First-principles data

compound & space group & method & result \\
\hline
cubic Be4 Cu1 Li1 & F-43m, cubic & r2SCAN meta-GGA & volume of the unit cell 219.1 Å³; number of formula units Z 4; volume per atom 9.130 Å³ \\
orthorhombic Cd1 Er4 S2 & Cmcm, orthorhombic & r2SCAN meta-GGA & unit cell volume (28 atoms) 667.8 Å³ \\
cubic F6 Mg1 Tl2 Zn1 & Fm-3m, cubic & r2SCAN meta-GGA & volume of the unit cell (40 atoms) 551.3 Å³ \\
BiMn2O5 & Pbam & AM05 & unit cell volume (Z = 4) 362.6 Å³ \\
chalcopyrite cadmium germanium diarsenide & - & r²SCAN+rVV10 & unit-cell volume (16 atoms) 398.9 Å³; volume per atom 24.93 Å³ \\
B4P2NSb & P-4m2 & HSE06 hybrid DFT & cell volume 91.41 Å³; number of formula units Z 1 \\
trigonal Cd2 Hg1 S2 Te1 & P3m1, trigonal & PET-MAD-S 1.6 (machine-learned potential) & unit cell volume 171.9 Å³; number of atoms in the cell 6 \\
wurtzite magnesium telluride & - & r2SCAN meta-GGA & volume of the unit cell (4 atoms) 134.9 Å³; volume per atom 33.73 Å³ \\
tetragonal In1 Sc1 Zn2 & P4/mmm, tetragonal & PET-OMat-S (machine-learned potential) & unit cell volume 75.36 Å³; number of atoms in the cell 4; volume per atom 18.84 Å³ \\
hexagonal S1 Te1 W1 & P-6m2, hexagonal & PBE+D3(BJ) & volume of the unit cell (6 atoms) 122.6 Å³ \\
LaRhPb & P-62m & DFT (PBE) & volume of the conventional unit cell (Z = 3) 219.8 Å³; volume per atom 24.42 Å³ \\
trigonal Co3 Cu5 Pt4 & P3m1, trigonal & DFT (PBEsol) & volume of the conventional unit cell (12 atoms) 152.2 Å³; volume per atom 12.68 Å³ \\